PET-OMat-S (machine-learned potential) run on trigonal CoNiAl3 [P3m1, trigonal] finished: unit cell volume (Z = 1) = 68.62 Å³, volume per atom = 13.72 Å³
r2SCAN run on cubic ZrAl3 finished: conventional cell volume (4 atoms) = 68.20 Å³
PBEsol run on tetragonal W2Ni6MgZn3 [I4mm, tetragonal] finished: cell volume V (24 atoms) = 294.2 Å³, volume per atom = 12.26 Å³
PBEsol run on monoclinic Nb2Pt7 [C2/m, monoclinic] (remark: doubtful: it relaxed to a cell whose proportions differ from the given one's by over 8%) finished: unit-cell volume (18 atoms) = 286.1 Å³
PET-OMAD-S (machine-learned potential) run on monoclinic GaAl4As2N3 [C2, monoclinic] finished: unit cell volume (20 atoms) = 289.1 Å³, volume per atom = 14.46 Å³
r²SCAN+rVV10 run on trigonal Mg2VS3 [P-3m1, trigonal] finished: cell volume = 305.6 Å³, number of atoms in the cell = 18
r²SCAN+SOC run on Cd2Cu4S3Se3 [P3m1] finished: volume of the unit cell = 251.7 Å³, number of formula units Z = 1
HSE06 run on tetragonal Ba2SrCa7Mg2 [I4mm, tetragonal] finished: unit cell volume = 1069 Å³, number of formula units Z = 2
r²SCAN+rVV10 run on tetragonal Fe4S3 [P4/nmm, tetragonal] finished: volume of the conventional unit cell = 486.9 Å³, number of atoms in the cell = 28, volume per atom = 17.39 Å³
r²SCAN+U run on orthorhombic MnF2 [Pbcn, orthorhombic] finished: volume of the conventional unit cell (Z = 4) = 154.7 Å³
r²SCAN+rVV10 run on willemite-II Si3N4 finished: volume of the conventional unit cell = 266.5 Å³, number of formula units Z = 4, volume per atom = 9.517 Å³
r²SCAN+U+rVV10 run on monoclinic NaMnVBr6 [C2, monoclinic] finished: unit cell volume (18 atoms) = 496.3 Å³
PBEsol run on orthorhombic ordered GaTe0.5S0.5 [Fmmm, orthorhombic] finished: volume of the unit cell (32 atoms) = 759.0 Å³
r²SCAN+rVV10 run on monoclinic AgAuS2 [C2/m, monoclinic] finished: unit cell volume = 160.2 Å³, number of atoms in the cell = 8
SevenNet-l3i5 (machine-learned potential) run on hexagonal Sc2Fe2N3Cl3 [P-6m2, hexagonal] (remark: not the ground state) finished: volume of the conventional unit cell = 147.2 Å³, number of atoms in the cell = 10, volume per atom = 14.72 Å³
SevenNet-l3i5 (machine-learned potential) run on B2 CoFe [Pm-3m] finished: volume of the unit cell (2 atoms) = 22.96 Å³
r²SCAN+rVV10 run on orthorhombic YAsTe [Pnma, orthorhombic] finished: cell volume = 301.3 Å³, number of formula units Z = 4, volume per atom = 25.11 Å³
HSE06 run on Co2TaSi2 [Fmmm] finished: cell volume V (20 atoms) = 246.2 Å³
HSE06 run on MgCdHgZnS4 [I-4] finished: volume of the unit cell = 374.0 Å³, number of formula units Z = 2
r2SCAN run on tetragonal RbNaMg2Sb2 [P4mm, tetragonal] finished: conventional cell volume (6 atoms) = 192.8 Å³
r2SCAN run on chalcopyrite AgGaTe2 finished: unit cell volume (Z = 4) = 490.4 Å³
r²SCAN+rVV10 run on cubic Cs2AgYCl6 [Fm-3m, cubic] finished: unit-cell volume = 1200 Å³, number of atoms in the cell = 40, volume per atom = 30.00 Å³
PBEsol run on orthorhombic NbW3 [Cmmm, orthorhombic] finished: unit-cell volume (Z = 2) = 128.3 Å³
PET-OMat-S (machine-learned potential) run on AlBNP [P3m1] finished: unit cell volume (Z = 1) = 46.60 Å³
PBEsol run on monoclinic Y3Sc2InN6 [Cm, monoclinic] finished: cell volume V (Z = 2) = 311.6 Å³, volume per atom = 12.98 Å³
r²SCAN+rVV10 run on orthorhombic Zn2AlPS2 [Imm2, orthorhombic] finished: volume of the conventional unit cell = 236.2 Å³, number of formula units Z = 2
HSEsol run on TiTaRuAl3 [Amm2] finished: cell volume V (Z = 2) = 179.6 Å³
PET-MAD-S 1.6 (machine-learned potential) run on Li2SbPO6 [R-3] finished: conventional cell volume (hexagonal axes) = 261.8 Å³, number of atoms in the cell = 30
PBE+D3 run on tetragonal NaBiF2Cl2 [P4mm, tetragonal] finished: unit cell volume (6 atoms) = 108.0 Å³
PET-OMat-S (machine-learned potential) run on orthorhombic La2Cu2Zn [Immm, orthorhombic] finished: unit-cell volume = 220.1 Å³, number of atoms in the cell = 10
HSE06 run on cubic BaI2 [Pa-3, cubic] finished: unit cell volume (12 atoms) = 614.6 Å³, volume per atom = 51.22 Å³
r²SCAN+rVV10 run on monoclinic MgB4 [C2/m, monoclinic] finished: unit cell volume (Z = 4) = 177.4 Å³